Computed values

Formula & Space group & Method & Result \\
\hline
Li3Ge & Fm-3m & PET-MAD, harmonic, on a structure that the potential relaxed and DFT didn't & first phononic band gap edge ratio from a machine-learned interatomic potential (upper/lower, 1 when there is no gap) 1.4; ZPE (MLIP) 49.7 meV atom⁻¹; vibrational contribution to the entropy at T = 298 K (ML potential) 96.4 J/(mol K) \\
LiAu2Al & Fm-3m & PBEsol & lowest zone-centre optic mode frequency (negative when imaginary) 84.07 cm-1; average linear CTE at 300 K 17.55 ppm/K; Grüneisen γ(300 K) 2.367; heat capacity at 300 K under constant pressure 94.88 J/(mol K); S at 298.15 K 145.16 J/(mol K) \\